α-As2Te3 (C2/m) was studied in r2SCAN+D3, where its unit cell volume equals 583.6 Å³ and its number of atoms in the cell equals 20. Within GGA-PBE, Rh is found to have a unit cell volume (4 atoms) of 56.29 Å³. Within r2SCAN+rVV10, Sr4Ga3Ge (Pmm2) is found to have a unit cell volume (8 atoms) of 241.0 Å³. trigonal InGa3TeSe3 (P3m1, No. 156) was studied in DFT-LDA, where its unit cell volume equals 206.5 Å³ and its number of formula units Z equals 1. tetragonal Sc4ZrZn5 (P4/mmm, No. 123) was studied in r2SCAN+D3(BJ), where its unit cell volume equals 180.5 Å³, its number of formula units Z equals 1 and its volume per atom equals 18.05 Å³. tetragonal SrTaNO2 (I4cm, No. 108) was studied in MS-B86bl, where its unit-cell volume (Z = 4) equals 271.4 Å³ and its volume per atom equals 13.57 Å³. Within HSE12s+SOC, YIr2Zn3 (P6/mmm) is found to have a conventional cell volume of 101.4 Å³ and a number of formula units Z of 1. Within GGA-PBEsol, tetragonal In4NPAs2 (P-42m, No. 111) is found to have a unit-cell volume of 190.2 Å³ and a number of atoms in the cell of 8.